Q: What does r²SCAN give for AcTa2O6 (space group P4/mmm)?
A: The contrast of the reflectance between polarisations at 633 nm is 9 points.